Calculated properties

According to r²SCAN, Cu2CdSnSeTe3 (Ama2) has a volume of the conventional unit cell of 922.6 Å³ and a number of atoms in the cell of 32.
At the r²SCAN+rVV10 level, Ba3Lu4O9 (R-3) shows a volume of the conventional unit cell (hexagonal axes) of 767.0 Å³, a number of formula units Z of 3 and a volume per atom of 15.98 Å³.
According to r²SCAN, LiTiW3Si8N16 (P63/mmc) has a volume of the conventional unit cell of 607.8 Å³ and a number of atoms in the cell of 58.
According to r²SCAN, Sc2InN (P63/mmc) has a volume of the conventional unit cell (Z = 2) of 137.4 Å³.
At the GGA-PBEsol level, BaCaBiPO6 (R3) shows a volume of the conventional unit cell (hexagonal axes, Z = 3) of 385.0 Å³.
According to SevenNet-0 (machine-learned potential), KAgF2 (R-3m) (remark: doubtful: it relaxed to a cell whose proportions differ from the given one's by over 8%) has a volume of the conventional unit cell (hexagonal axes, Z = 3) of 283.5 Å³.
According to HISS+SOC, Hg8S6TeSe (Pm) has a volume of the conventional unit cell of 425.0 Å³ and a number of atoms in the cell of 16.
According to HSE06, Hf4PdAl (I422) has a volume of the conventional unit cell of 240.2 Å³ and a number of formula units Z of 2.